Computed values

When Cu2PbO2 (#15) is calculated with DFT-PBE, the cell volume V is 314.1 Å³ and the number of formula units Z is 4. We ran RPBE on NaCl-type tin monoselenide and found that its cell volume (8 atoms) is 235.1 Å³. When Ag3PdIn2(SO4)6 (#2) is calculated with r2SCANh, the cell volume V is 476.3 Å³ and the number of formula units Z is 1. We ran DFT-r2SCAN on Li2Cd2AlP3 (#44) and found that its cell volume V (Z = 2) is 307.7 Å³.